DFT results

KFeSe2 in Cmc21 by r²SCAN → magnetic moment 0.00 μB/formula unit
Cu2MnTiS4 in Fmm2, No. 42 by AM05 → magnetic moment 0.00 μB/formula unit
TiTa5C6 in C2/m by r²SCAN → magnetic moment 0.00 μB/formula unit
Co2MnMoO6 in R3, No. 146 by r2SCAN+U (remark: the magnetic order is undecided) → magnetic moment 0.00 μB/formula unit
hexagonal iron germanide by AM05+SOC (remark: other calculations of this phase find no net moment) → magnetic moment 1.36 μB/formula unit
GdSi (gadolinium monosilicide) in Pnma, No. 62 by LAK (remark: in its own antiferromagnetic order) → magnetic moment 0.00 μB/formula unit
Ti2V2W3Zn in P4/mmm by LDA → magnetic moment 0.00 μB/formula unit
KBaZrTaO6 in P4/nmm, No. 129 by r²SCAN → magnetic moment 0.00 μB/formula unit
In3Al3SiS8 in P222 by r2SCAN+rVV10 → magnetic moment 0.00 μB/formula unit
Ca3Ru2MnO9 in P1, No. 1 by r²SCAN (remark: another spin order may be lower) → magnetic moment 9.98 μB/formula unit
MgScHf2N4 in Pmma, No. 51 by r²SCAN → magnetic moment 0.00 μB/formula unit
CuGa2Se3Br in Cm, No. 8 by r2SCAN+rVV10 → magnetic moment 0.00 μB/formula unit
Lu2Gd2C7 in P2_1/c, No. 14 by PBE+U → magnetic moment 0.00 μB/formula unit
Y2CoSe2F4 in Pm, No. 6 by r2SCAN+rVV10 → magnetic moment 0.00 μB/formula unit
Hg3Bi2P4 in P4/mmm by r2SCAN+rVV10 → magnetic moment 0.00 μB/formula unit
KNiO2 in P3_121, No. 152 by r2SCAN+U → magnetic moment 0.00 μB/formula unit
PdFe8 in I4/mmm, No. 139 by optB88-vdW (remark: another spin order may be lower) → magnetic moment 20.69 μB/formula unit
Ba2LaBiO6 in C2/m, No. 12 by r²SCAN → magnetic moment 0.00 μB/formula unit
HfCuGa in P6_3mc, No. 186 by MS2 → magnetic moment 0.00 μB/formula unit
Fe3PdNi12 in P4/mmm, No. 123 by r2SCAN+rVV10 → magnetic moment 17.96 μB/formula unit
LiScZr2O6 in Pmc2_1, No. 26 by r²SCAN → magnetic moment 0.00 μB/formula unit
Sm3TlC in Pm-3m by r²SCAN (remark: 4f moments left out) → magnetic moment 0.00 μB/formula unit
ErPt2Si in Pnma by r²SCAN (remark: 4f moments left out) → magnetic moment 0.00 μB/formula unit
BiMg32Nb15O72 in P3 by r²SCAN → magnetic moment 0.00 μB/formula unit
Ba2BiI in R-3m, No. 166 by r2SCAN+rVV10 → magnetic moment 0.00 μB/formula unit
Fe3RhN in Pm-3m, No. 221 by HSE03 → magnetic moment 10.00 μB/formula unit
Hf2TiN2 in C2/m, No. 12 by r²SCAN → magnetic moment 0.00 μB/formula unit
cubic calcium fluoride by r²SCAN → magnetic moment 0.00 μB/formula unit
KV3O5 in P2_1, No. 4 by r2SCAN+U → magnetic moment 0.00 μB/formula unit
W2TaReS8 in P-6m2, No. 187 by HSE03 → magnetic moment 0.28 μB/formula unit
Bi7GaSi8O28 in C2, No. 5 by r2SCANh → magnetic moment 0.00 μB/formula unit
Ti5Fe4Pd in P4/mmm, No. 123 by r²SCAN → magnetic moment 0.00 μB/formula unit